{"formula": "(10-10)-oriented Zn3NiY3Ge2 surface", "sg": "#189", "case": "top layer Y, then Ge", "xc": "DFT (r2SCAN)", "γ_surf [J/m²]": 1.38}